formula; space group; theory; calculated band gap [eV]
orthorhombic Sr3AsN; Pnma, No. 62; HSE; 1.60
Rb2KAuO2; Pnnm; HSE; 3.15
orthorhombic ZnScInSe3; Cmcm, No. 63; r2SCAN+rVV10; 1.34
tetragonal Nb8Co; I4/mmm, No. 139; r²SCAN; 0.00